VGd$_{2}$O$_{5}$ [P2$_{1}$/m] was studied in r2SCAN+U, where its unit cell volume equals 218.7 Å³, its number of formula units Z equals 2 and its volume per atom equals 13.67 Å³.
Ga4AsN3 [P-43m] was studied in PBE, where its unit cell volume equals 114.8 Å³, its number of atoms in the cell equals 8 and its volume per atom equals 14.35 Å³.